Computed values

AgBaF4 [Cmcm, orthorhombic] by r2SCAN → E above hull 64 meV atom⁻¹, cohesive energy of the solid 4.10 eV/atom, electronic DOS g(E_F) 0.26 per eV per atom, unrenormalized Sommerfeld coefficient γ_0 3.60 mJ/(mol K²), theoretical density 5.26 g/cc
Al3CuCo3Ru [P4mm, tetragonal] by PBEsol+DMFT → electronic specific-heat coefficient γ 84.72 mJ/(mol K²)
Zr4P3S [R-3m, rhombohedral] by r2SCAN → E above hull 83 meV atom⁻¹, cohesive energy of the solid 6.03 eV/atom, electronic DOS g(E_F) 0.42 per eV per atom, unrenormalized Sommerfeld coefficient γ_0 8.00 mJ/(mol K²), theoretical density 5.48 g/cc
Al3RhRu2 [P4/mmm, tetragonal] by PBEsol+DMFT → electronic specific-heat coefficient γ 9.864 mJ/(mol K²)
CuUAsN [P4/nmm, tetragonal] by r2SCAN → E above hull 0.0 meV atom⁻¹, cohesive energy of the solid 5.33 eV/atom, electronic DOS g(E_F) 0.39 per eV per atom, unrenormalized Sommerfeld coefficient γ_0 3.72 mJ/(mol K²), theoretical density 10.55 g/cc, ΔE_f with SOC -1.108 eV/atom
In14Ir7Zr9 [Fm-3m, cubic] by r2SCAN → E above hull 6 meV atom⁻¹, cohesive energy of the solid 5.11 eV/atom, electronic DOS g(E_F) 0.27 per eV per atom, unrenormalized Sommerfeld coefficient γ_0 18.9 mJ/(mol K²), theoretical density 9.99 g/cc, ΔE_f with SOC -0.618 eV/atom
V3S4Se2 [P3m1, trigonal] by PBEsol+DMFT → electronic specific-heat coefficient γ 45.675 mJ/(mol K²)
tetragonal Lu2Ge2O7 by r2SCAN → phonon entropy at 50 K 15 J/(mol K), phonon entropy at 100 K 58 J/(mol K), phonon entropy at 200 K 147 J/(mol K), phonon entropy at 298 K 222 J/(mol K), phonon entropy at 600 K 383 J/(mol K), phonon entropy at 1000 K 516 J/(mol K)
Sn2LaBa3O9 [P-3m1, trigonal] by r2SCAN → E above hull 93 meV atom⁻¹, cohesive energy of the solid 5.38 eV/atom, electronic DOS g(E_F) 0.51 per eV per atom, unrenormalized Sommerfeld coefficient γ_0 18.0 mJ/(mol K²), theoretical density 6.49 g/cc, ΔE_f with SOC -2.574 eV/atom
PuCu2CsCl8 [P-3m1, trigonal] by r²SCAN+rVV10 → E above hull 163 meV atom⁻¹, cohesive energy of the solid 3.43 eV/atom, electronic DOS g(E_F) 0.72 per eV per atom, unrenormalized Sommerfeld coefficient γ_0 20.3 mJ/(mol K²), theoretical density 3.45 g/cc, ΔE_f with SOC -1.505 eV/atom
NiTa2 [Fmmm, orthorhombic] by PBEsol+DMFT → electronic specific-heat coefficient γ 7.104 mJ/(mol K²)
BiCr2TiO8 [Cmmm] by r²SCAN+U → E above hull 112 meV atom⁻¹, electronic DOS g(E_F) 0.19 per eV per atom, unrenormalized Sommerfeld coefficient γ_0 5.5 mJ/(mol K²), theoretical density 6.22 g/cc, ΔE_f with SOC -2.043 eV/atom
PaCeN2 [R-3m, rhombohedral] by r2SCAN → E above hull 0.0 meV atom⁻¹, cohesive energy of the solid 6.77 eV/atom, electronic DOS g(E_F) 0.57 per eV per atom, unrenormalized Sommerfeld coefficient γ_0 5.40 mJ/(mol K²), theoretical density 10.49 g/cc, ΔE_f with SOC -1.806 eV/atom
ordered Mg0.875Cd0.0625Zn0.0625O [Pmmm, orthorhombic] by r2SCAN → phonon entropy at 50 K 0.6 J/(mol K), phonon entropy at 100 K 4.0 J/(mol K), phonon entropy at 200 K 17.2 J/(mol K), phonon entropy at 298 K 30.6 J/(mol K), phonon entropy at 600 K 60.6 J/(mol K), phonon entropy at 1000 K 85.0 J/(mol K)
InAg2 [C2/c, monoclinic] by r2SCAN → E above hull 12 meV atom⁻¹, cohesive energy of the solid 2.76 eV/atom, electronic DOS g(E_F) 0.29 per eV per atom, unrenormalized Sommerfeld coefficient γ_0 2.04 mJ/(mol K²), theoretical density 9.68 g/cc
InPd2Y3 [P4/mmm, tetragonal] by r2SCAN → E above hull 40 meV atom⁻¹, cohesive energy of the solid 4.62 eV/atom, electronic DOS g(E_F) 0.57 per eV per atom, unrenormalized Sommerfeld coefficient γ_0 8.04 mJ/(mol K²), theoretical density 7.10 g/cc